Computed values

Within SevenNet-l3i5 (machine-learned potential), SrLaAg2Ge2 [P-3m1] is found to have a volume of the conventional unit cell (6 atoms) of 151.8 Å³. BiMnO3 [Pnma] was studied in DFT (r2SCAN), where its cell volume V (Z = 4) equals 237.4 Å³. CaBiSe3 [C2/m] was studied in HISS+SOC, where its unit cell volume (20 atoms) equals 627.9 Å³. Within DFT-PBEsol, chalcopyrite CuGaTe₂ [I4̄2d] is found to have a unit-cell volume of 428.8 Å³, a number of atoms in the cell of 16 and a volume per atom of 26.80 Å³. MgZn2-type ScRu₂ was studied in DFT (r2SCAN), where its volume of the unit cell equals 193.6 Å³ and its number of formula units Z equals 4. Ta7Mn6C8 [P6/m] was studied in DFT-PBE, where its conventional cell volume (21 atoms) equals 237.1 Å³. monoclinic FePTe [P2₁/c] was studied in hybrid DFT (HSE06), where its cell volume (12 atoms) equals 195.0 Å³. LiGaSi2O6 [C2] was studied in DFT (r2SCAN), where its unit cell volume (20 atoms) equals 262.2 Å³. rock salt BaS was studied in DFT (r2SCAN), where its unit cell volume equals 265.3 Å³ and its number of atoms in the cell equals 8. Within DFT-PBEsol, monoclinic Rb₂BaSn₂Se₄ [C2/m] is found to have a unit-cell volume of 601.9 Å³, a number of formula units Z of 2 and a volume per atom of 33.44 Å³. Within DFT-PBEsol, triclinic BiSb₃Nb₄O₁₆ [P1] (remark: doubtful: the cell isn't fully relaxed) is found to have a volume of the conventional unit cell of 324.7 Å³, a number of formula units Z of 1 and a volume per atom of 13.53 Å³. tetragonal Ba₄PtS₃ [P4/mmm] was studied in DFT (r2SCAN), where its cell volume V (8 atoms) equals 264.3 Å³. trigonal AuPbBi [P3m1] was studied in DFT (LDA), where its unit-cell volume (3 atoms) equals 81.00 Å³. Within DFT-PBEsol, xenotime YPO4 [I41/amd] is found to have a volume of the unit cell (24 atoms) of 284.6 Å³ and a volume per atom of 11.86 Å³. bct Sn [I4/mmm] was studied in rev-vdW-DF2, where its volume of the unit cell (2 atoms) equals 55.46 Å³. rhombohedral Cd₃ZnS₄ [R3m] was studied in DFT (r2SCAN), where its conventional cell volume (hexagonal axes) equals 573.1 Å³ and its number of formula units Z equals 3. orthorhombic Fe₁₃Ni [Amm2] was studied in DFT-PBEsol (remark: doubtful), where its unit cell volume (28 atoms) equals 279.3 Å³. orthorhombic ordered Ta₀.₅Nb₀.₅O₂ [Cmmm] was studied in DFT-PBE, where its unit cell volume equals 143.6 Å³ and its number of atoms in the cell equals 12. Within r2SCAN+rVV10, triclinic C₃₂H₃₆FeN₄ [P1̄] is found to have a unit cell volume (Z = 1) of 604.4 Å³. Within hybrid DFT (HSE06), tetragonal Zn₂SnSe₄ [I4̄] is found to have a volume of the conventional unit cell (Z = 2) of 363.7 Å³ and a volume per atom of 25.98 Å³. Co5Al4Si [P4/mmm] was studied in HISS (remark: doubtful), where its cell volume V (Z = 1) equals 111.3 Å³. trigonal Ta₄Al₂CN [P3̄1m] was studied in PET-OMat-S (machine-learned potential), where its conventional cell volume (24 atoms) equals 344.3 Å³. Within optB88-vdW, orthorhombic CdSb [Pbca] is found to have a unit cell volume of 479.7 Å³, a number of atoms in the cell of 16 and a volume per atom of 29.98 Å³. Within r2SCAN+rVV10, tetragonal PaAsSe [P4/nmm] is found to have a unit-cell volume (Z = 2) of 135.2 Å³ and a volume per atom of 22.54 Å³.